Simulation summary

We ran AMSET (r2SCAN's bands fitted to HSE06's, with spin-orbit coupling) on monoclinic Cl4Nb (space group C2/m, monoclinic) and found that its p-type Seebeck coefficient S (10¹⁹ cm⁻³, 300 K, AMSET) is 590 μV K⁻¹ and its inverse hole lifetime due to polar phonons in the impurity-free crystal at 300 K is 154.2 per ps.